Simulation summary

crystal	space group	system	functional	remark	result
monoclinic yttrium iridium oxide (Y2IrO6)	P21/c	(010) surface, terminated by O over O and Y, from the bulk band edges	HSE06 hybrid DFT	-	E_vac − E_CBM 5.32 eV
monoclinic Ca2CoSbO6	P21/m	-	r2SCAN+U	-	average electron effective mass 14.00 m0
monoclinic MgNiO(BO3)	P21/c	-	r2SCAN+U	-	E_form -2.22 eV/atom
Cs2MgSn	Cmcm	-	HSE06 hybrid DFT	-	computed E_gap 0.69 eV
monoclinic barium platinum phosphide (BaPt2P3)	P21/c	-	HSE06+SOC	-	electrical conductivity per relaxation time σ/τ of the undoped material at room temperature 0.00026 ×10¹⁸ per Ω m s; electrical conductivity per relaxation time σ/τ of the undoped material at 600 K 0.065 ×10¹⁸ per Ω m s; electrical conductivity per relaxation time σ/τ of the undoped material at 900 K 0.55 ×10¹⁸ per Ω m s
α-BeCl2	-	Cl vacancy (V_{Cl})	DD-RSH-CAM	-	(+/0) thermodynamic transition level above the valence band edge 5.59 eV; (+/0) thermodynamic transition level below the conduction band edge 4.55 eV; (0/−) thermodynamic transition level above the valence band edge 7.34 eV; (0/−) thermodynamic transition level below the conduction band edge 2.80 eV
tetragonal copper tantalum selenide (Cu2TaSe4)	P-42m	-	r2SCAN+rVV10	-	mean atoms-in-molecules (AIM) basin volume for Cu 14.5 Å3; mean atoms-in-molecules (AIM) basin volume for Ta 15.1 Å3; mean atoms-in-molecules (AIM) basin volume for Se 31.1 Å3
ZB InP	-	Al interstitial defect (Al_{i})	DD-RSH-CAM	-	emission bandwidth at room temperature for hole capture by a center of charge +2 0.23 eV
cubic Ga4As3N	P-43m	conduction-band electrons	HSE06+SOC	-	thermoelectric power (TEP) at 600 K with doping of 1e+18 per cubic centimetre -15 μV K⁻¹; thermoelectric power (TEP) at 600 K with doping of 1e+19 per cubic centimetre -39 μV K⁻¹; thermoelectric power (TEP) at 600 K with doping of 1e+20 per cubic centimetre -68 μV K⁻¹
orthorhombic BaAg2 (011) on X1-La2SiO5 (10-1)	-	-	r2SCAN+rVV10	-	shortest distance across the interface 2.59 Å; interface dipole -0.28 eV
melt-quenched amorphous La0.52Al0.21Lu0.16Sc0.11O1.5	-	-	r2SCAN+rVV10	a learned potential made the glass	ρ 5.914 g/cm3; elastic modulus (E) 86.437 GPa; mean cationic coordination number ⟨CN⟩ 5.858; mean bond length ⟨d⟩ 2.293 Å; energy of formation -3.614 eV/atom
cubic copper manganese indium selenide (CuMn4InSe8)	F-43m	-	r2SCAN meta-GGA	-	Cu 3d partial density of states at the Fermi level per eV per Cu atom 0.30; In 5s partial density of states at the Fermi level per eV per In atom 0.014; In 5p partial density of states at the Fermi level per eV per In atom 0.039; Mn 3d partial density of states at the Fermi level per eV per Mn atom 0.31; Se 4p partial density of states at the Fermi level per eV per Se atom 0.44
La3As2S	Immm	-	r2SCAN+rVV10	-	electric field gradient Vzz at As -0.57 ×10²¹ V/m²; EFG asymmetry parameter η at the As site 0.66; magnitude of e²qQ/h at the As site 4.27 MHz; highest ν_NQR(As) 2.28 MHz; electric field gradient Vzz at S 0.42 ×10²¹ V/m²; EFG asymmetry parameter η at the S site 0.97
TaNb2Ge6	C222	-	DFT (PBEsol)	-	mean atomic volume 15.9 A^3/atom
rock-salt YBi	Fm-3m	-	HSE06, intrinsic part, bands filled at 300 K	-	spin Hall conductivity (HSE06) 15 ħ/e S/cm; HSE06 spin Hall conductivity with spin polarization parallel to the spin current 0 ħ/e S/cm
monoclinic intermetallic Ba3PdCd3	C2/m	-	r2SCAN meta-GGA	-	E_form -0.42 eV/atom
cubic cesium rubidium iridium chloride (Cs2RbIrCl6)	Fm-3m	-	r2SCAN+rVV10	-	density-of-states mass of conduction electrons 2.2 m0; conduction band effective density of states Nc at room temperature 8.1e+19 cm^-3; energy separation to the next conduction band 0.21 eV; effective mass of holes 5.1 m0; m*_DOS,h 16 m0; Nv at room temperature 1.6e+21 cm^-3
3R-Pr5Ni19	-	-	r2SCAN meta-GGA	-	occupation n_5d per Pr atom 2.6; DOS-weighted average of E − EF over occupied Pr 5d states -2.76 eV; occupation n_3d per Ni atom 8.8; DOS-weighted average of E − EF over occupied Ni 3d states -1.89 eV
orthorhombic sodium lead chloride (NaPb2Cl5)	Cmcm	-	r2SCAN+rVV10	-	mean atomic volume 33.1 A^3/atom
tetragonal intermetallic FeCoAl2	P4/mmm	-	r2SCAN meta-GGA	-	mean net atomic charge of Fe from Bader analysis -1.36 e; mean net atomic charge of Co from Bader analysis -2.22 e; mean net atomic charge of Al from Bader analysis 1.79 e
alpha-MoSi2	-	dilute P impurity	r2SCAN meta-GGA	it replaces Si	enthalpy of dissolution per solute atom at saturation 0.46 eV; ΔV -0.6 Å³ per solute atom
cubic magnesium vanadium oxide (Mg6VO8)	Fm-3m	-	r2SCAN+U	-	E_form -2.92 eV/atom
orthorhombic Sr3LaAl3TaO12	Cmmm	-	r2SCAN meta-GGA	-	μ_0M_s 0.046 T; DOS spin polarization at EF -72 %
Pnma Pt2Ge3(100) on P63/mmc MoTe2(0001)	-	-	r2SCAN+rVV10	this method failed a lab check: work of separation	work of separation (WoS) 1.10 J/m2
tetragonal intermetallic GaAlBi2	I-42d	-	r2SCAN+rVV10	-	Ga 4s partial density of states at the Fermi level per eV per Ga atom 0.00; Ga 4p partial density of states at the Fermi level per eV per Ga atom 0.001; Al 3p partial density of states at the Fermi level per eV per Al atom 0.001; Bi 6s partial density of states at the Fermi level per eV per Bi atom 0.00; Bi 6p partial density of states at the Fermi level per eV per Bi atom 0.005
orthorhombic plutonium technetium boride (PuTcB2)	Pnma	-	r2SCAN meta-GGA	-	bulk elastic modulus 189 GPa
monoclinic HfO2	P21/c	Ta on Hf's site	HSE06 hybrid DFT	-	(+/0) thermodynamic transition level above the valence band edge 4.46 eV; (+/0) thermodynamic transition level below the conduction band edge 1.26 eV; (0/−) thermodynamic transition level above the valence band edge 5.07 eV; (0/−) thermodynamic transition level below the conduction band edge 0.65 eV
orthorhombic strontium zinc oxide (SrZnO2)	Pnma	-	r2SCAN meta-GGA	-	G 54.6 GPa; elastic modulus (E) 139 GPa; Poisson's ratio σ 0.28; mass density 5.59 g/cm3; bulk modulus under hydrostatic loading 103 GPa; AU 0.61
C6H5BF2O2	P21/c	-	r2SCAN+rVV10	-	mean net atomic charge of C from Bader analysis 0.06 e; mean net atomic charge of H from Bader analysis 0.32 e; mean net atomic charge of B from Bader analysis 2.31 e; mean net atomic charge of O from Bader analysis -1.44 e; mean net atomic charge of F from Bader analysis -0.70 e
monoclinic SrP2S6	C2/c	-	r2SCAN+rVV10	-	average electron effective mass 2.00 m0
tetragonal AgCuCdSiSe4	I-4	Cu-site Cr (Cr_{Cu})	r2SCAN with HSE06 band edges	further charges may be stable	unpaired-spin count for q = +1 4; unpaired-spin count for q = 0 5
Rb3Zn2PdF9	P-3m1	-	r2SCAN meta-GGA	-	density-of-states mass of conduction electrons 3.5 m0; conduction band effective density of states Nc at room temperature 1.7e+20 cm^-3; energy separation to the next conduction band of the same spin 0.13 eV; effective mass of holes 3.2 m0; m*_DOS,h 7.8 m0; Nv at room temperature 5.4e+20 cm^-3